- (110)-oriented Nb5Ru surface (space group P4/mmm), film thickness 9.1 Å: HISS electronic DOS in a window of about ±0.2 eV centered on the Fermi energy 0.842 states/eV per atom
- wurtzite gallium monophosphide: r2SCAN αa (300 K) 5.3 ×10⁻⁶ K⁻¹, b-axis CTE at 300 K 5.3 ×10⁻⁶ K⁻¹, c-axis CTE at 300 K 5.3 ×10⁻⁶ K⁻¹ [expt.: GaP (F-43m): linear thermal expansion coefficient 4.7 10⁻⁶/K (298 K)]
- AuSbP5 (space group P2_1/m), spin polarization neglected: r2SCAN+rVV10 ρ 5.32 g/cm^3, E_coh per atom 3.49 eV/atom, density of states at the Fermi level 0.115 per eV per atom
- BaIr4S8 (space group C2/m): HSE06 with spin–orbit coupling undoped Seebeck coefficient along the best-conducting direction at 900 K 46 μV/K, intrinsic Seebeck coefficient along the second most conductive axis at 900 K 155 μV/K, thermopower S at 900 K (undoped, direction of third-highest electrical conductivity) -490 μV/K
- C16H26Cl2N4O4Pt (space group P-1): r2SCAN+rVV10 n(C 2p) per atom summed over filled states 2.9, occupied C 2p band centre relative to the VBM -4.82 eV, n(O 2p) per atom summed over filled states 4.5, occupied O 2p band centre relative to the VBM -4.48 eV, n(Cl 3p) per atom summed over filled states 5.4, occupied Cl 3p band centre relative to the VBM -2.38 eV
- Ti3Rh3Pt3CuPd2 (space group P-1): r2SCAN+SOC cell volume per atom 14.3 Å³/atom
- Ca3FeScSi3O12 (space group Ia-3): r2SCAN+U ρ 3.68 g/cm^3, energy above the convex hull of competing phases 2 meV atom⁻¹
- Na2PtRh2O6 (space group C2/m): r2SCAN hole effective mass along [100] 4.4 m₀, hole effective mass along the b axis 5.5 m₀, hole effective mass perpendicular to the ab plane 16 m₀
- Ni2In3 (space group P-3m1): r2SCAN dω/dP of the highest-frequency phonon 4.1 cm-1/GPa, Grueneisen coefficient of the highest-lying vibrational mode 2.09, min. Grüneisen γ (modes ≥ 50 cm-1) 1.4, bulk modulus B 109 GPa
- R-3 CaSnO3(01-12) on P63/m Ba4Ta2O9(0001): r2SCAN+rVV10 with HSE06 band edges VBM of CaSnO3 relative to Ba4Ta2O9 -0.66 eV, CBM of CaSnO3 relative to Ba4Ta2O9 -1.46 eV
- SrMnAs2 (space group I4/mmm), at 1.5 GPa: rVV10 maximum local spin moment 2.924 Bohr magnetons
- Ba2Cu2CrF12 (space group P-1): r2SCAN+U energy above hull (E_hull) 0.0 meV atom⁻¹, ρ 5.06 g/cm^3
- Hf2TiRh3 (space group Immm): r2SCAN elastic stiffness C44 91.9 GPa, elastic stiffness C55 39.7 GPa, elastic stiffness C66 89.1 GPa
- VAl12 (space group Im-3), Ga substituting for Al, 1 in 24: LDA (remark: doubtful: it includes the strain energy of another functional's geometry) substitution energy 0.01 eV
- TiNbMoZn (space group P4mm), uniaxial strain ε = -1% along [001]: PBEsol (remark: without LO-TO splitting) highest Γ-point phonon frequency 279 cm^-1
- Ba3In4Sn2 (space group C2/m): r2SCAN average Bader charge of Ba 1.25 e, average Bader charge of In -0.46 e, average Bader charge of Sn -0.96 e
- Cu3AuS2 (space group R-3m): r2SCAN electron band mass 0.28 m₀
- ordered Mo0.5W0.5N (space group P-6m2), (1+1) SL: PBEsol+DMFT largest screened d-shell local moment in the paramagnetic phase 0.137 Bohr magnetons, largest instantaneous d-electron local moment 1.715 Bohr magnetons, quasiparticle mass renormalization 1.085
- CaH4I2O10·4H2O (space group C2/c): r2SCAN+rVV10 shifted to the HSE06 gap n∞ 1.71, high-frequency dielectric constant 2.92, refractive index at 589 nm 1.73, static electronic birefringence 0.069, Δn at 589 nm 0.076, Abbe number 40
- C14H19BrO4 (space group P2_1): r2SCAN+rVV10 formation enthalpy -0.27 eV/atom
- Al4Te4BrClI2 (space group P1): HSE06+D3(BJ) formation enthalpy -0.85 eV/atom
- C10H11Br2CuNO5S (space group P-1): r2SCAN+rVV10 average Bader volume of Br 35.2 Å³
- P4_2/mnm SnO2(100) covered by P4/nmm ZrSiSe(001): r2SCAN+rVV10 with HSE06 band edges (remark: this method failed a lab check: a barrier's change between two metals on one substrate) n-type SBH -0.30 eV, p-type SBH 3.15 eV
- ScRuGe (space group P-62m): r2SCAN ratio of absorption cross-section to particle volume for a small sphere suspended in water at wavelengths of 400 to 700 nm 11 μm²/μm³, ratio of absorption cross-section to particle volume for a small sphere suspended in water at wavelengths of 700 to 1350 nm 3.2 μm²/μm³
- K3LiOs2O9 (space group P6_3/mmc): r2SCAN site-resolved magnetic moment (Os) 0.39 Bohr magnetons
- melilite-type Ba2ZnGe2OS6, for T = 300 K: r2SCAN phonon thermal conductivity along the a axis 2.1 W/m-K, b-direction phonon thermal conductivity kph 2.1 W/m-K, κL,c 1.9 W/m-K
- Ni58Zr35Si7 metallic glass: r2SCAN (remark: a learned potential made the glass) mass density 7.67 g/cm^3
- Sr6CdSn(BO3)6 (space group R-3): r2SCAN elastic stiffness C15 11.2 GPa
- AgIn2PSe2 (space group I-4m2), free holes: r2SCAN with spin–orbit coupling (remark: The undoped crystal's own electrons and holes change the coefficient by 10 μV/K or more up to 10¹⁹ per cm³ at 600 K and up to 10¹⁹ at 900 K, and the second set's often at heavier doping and lower temperature too. Those values, of which some even have their sign reversed, hang on the gap, and on giving electrons and holes the same relaxation time. r2SCAN usually makes a gap too narrow. HSE06 gives these bands a gap of 0.81 eV) peak thermoelectric power factor per relaxation time at 300 K for a thermopower magnitude of 100 μV/K or more 11 ×10¹⁰ W/(m K² s)
- VMnCoRu (space group F-43m): r2SCAN ħω_p (intraband, unscreened) 2.50 eV, energy of the lowest-lying plasmon 9.86 eV, opaque-surface solar absorptance α_sol 37 %, luminous transmittance T_lum for a 10 nm thin film 7 %, average imaginary part of the interband relative permittivity (800–2500 nm) 44
- YZn17Al (space group R3m): r2SCAN formation enthalpy -0.11 eV/atom
- NOCl (space group Pnma): rVV10 bulk modulus B0 15 GPa